optB88-vdW run on trigonal W₂S₃Se (space group P3m1) finished: unit-cell volume = 114.2 Å³, number of formula units Z = 1, volume per atom = 19.04 Å³
SCAN+rVV10 run on tetragonal AgBO₂ (space group I4̄2d) finished: unit cell volume (Z = 4) = 146.1 Å³
HISS run on PdFe8Pt3 (space group P2/m) (remark: doubtful: the cell isn't fully relaxed) finished: conventional cell volume = 171.1 Å³, number of formula units Z = 1
r2SCAN run on tetragonal Na₂Hf₂Sb₂O (space group I4/mmm) finished: cell volume V (Z = 2) = 316.7 Å³, volume per atom = 22.62 Å³
r2SCAN run on orthorhombic MnCu₃Zn₄ (space group Pmma) finished: cell volume = 205.9 Å³, number of atoms in the cell = 16, volume per atom = 12.87 Å³
r2SCAN+rVV10 run on monoclinic Sr₂Mg₃HgBi₄ (space group C2/m) finished: volume of the conventional unit cell = 1269 Å³, number of atoms in the cell = 40
HSE06+D3 run on orthorhombic BiB₃O₆ finished: conventional cell volume (40 atoms) = 344.4 Å³
r2SCAN+rVV10 run on Ca3C16Cl2 (space group R-3m) finished: cell volume V (hexagonal axes, 63 atoms) = 798.8 Å³
r2SCAN run on orthorhombic CuCrHfSe₄ (space group Imma) finished: unit-cell volume = 607.9 Å³, number of formula units Z = 4
PBEsol run on V2MoB4 (space group Immm) finished: cell volume (Z = 2) = 122.2 Å³, volume per atom = 8.732 Å³
vdW-DF-cx run on orthorhombic BaCuSi₂ (space group Cmcm) finished: volume of the unit cell = 336.5 Å³, number of formula units Z = 4
EAM (force field) run on cubic Zr₂WAu (space group Fm3̄m) finished: unit cell volume (16 atoms) = 330.3 Å³
r2SCAN run on orthorhombic CdPb₄S₂Se₃ (space group Imm2) finished: cell volume V = 718.0 Å³, number of atoms in the cell = 20, volume per atom = 35.90 Å³
MACE-MPA-0 (machine-learned potential) run on ZrNbCN (space group R3m) finished: volume of the conventional unit cell (hexagonal axes) = 141.8 Å³, number of formula units Z = 3, volume per atom = 11.81 Å³
LDA run on tetragonal Cd₄SnS₅ (space group I4/mmm) finished: unit cell volume (Z = 2) = 396.5 Å³
r2SCAN run on triclinic K₂EuSi₄O₁₀ (space group P1̄) finished: cell volume (Z = 2) = 534.1 Å³
HSE06 run on cubic CsRb₂As (space group Fm3̄m) finished: unit cell volume (Z = 4) = 638.8 Å³
r2SCAN run on cubic CdIn₃ (space group Pm3̄m) finished: cell volume V = 100.7 Å³, number of atoms in the cell = 4
r2SCAN run on C16 Zr₂Ni finished: unit-cell volume = 219.6 Å³, number of atoms in the cell = 12
r2SCAN run on cubic Ag₄BiSb (space group F4̄3m) finished: unit cell volume = 510.0 Å³, number of formula units Z = 4
r2SCAN run on tetragonal Co₄Pt₄Ga (space group I4/mmm) finished: volume of the unit cell = 241.7 Å³, number of atoms in the cell = 18, volume per atom = 13.43 Å³
PBEsol run on tetragonal Nb₅WMn₄ (space group P4/mmm) finished: volume of the conventional unit cell = 144.5 Å³, number of formula units Z = 1
PBEsol run on cubic Mg₄RhAu₆Ga₆ (space group Im3̄m) finished: cell volume (34 atoms) = 574.6 Å³
PBEsol run on cubic Ti₃NbC (space group Pm3̄m) finished: volume of the conventional unit cell (5 atoms) = 73.19 Å³
CHGNet 0.3.0 (machine-learned potential) run on HfVO4 (space group I-4m2) finished: conventional cell volume (12 atoms) = 154.9 Å³, volume per atom = 12.91 Å³
r2SCAN+U run on orthorhombic KCo₄(PO₄)₃ (space group Pnnm) finished: cell volume V (80 atoms) = 982.4 Å³
r2SCAN run on In4B3P7 (space group Imm2) finished: volume of the unit cell (28 atoms) = 523.3 Å³, volume per atom = 18.69 Å³
r2SCAN run on rhombohedral Y₂Al₃BN₆ (space group R3) finished: cell volume V (hexagonal axes) = 456.0 Å³, number of atoms in the cell = 36
SevenNet-l3i5 (machine-learned potential) run on hexagonal TaB₄ (space group P6₃/mmc) finished: cell volume V = 89.53 Å³, number of atoms in the cell = 10
optB88-vdW run on trigonal ZrSi₂C₃ (space group P3m1) finished: cell volume V (Z = 2) = 149.2 Å³, volume per atom = 12.43 Å³
r2SCAN run on orthorhombic Hf₃CTe (space group Cmcm) finished: unit cell volume = 362.2 Å³, number of atoms in the cell = 20
r2SCAN run on Mg2GeO4 (space group I-42d) finished: volume of the conventional unit cell = 338.5 Å³, number of atoms in the cell = 28